Calculated properties

1. (111)-oriented Ti3ZnC surface (Pm-3m, no. 221), top layer Ti3Zn, then C: DFT-r2SCAN electron work function 4.3 eV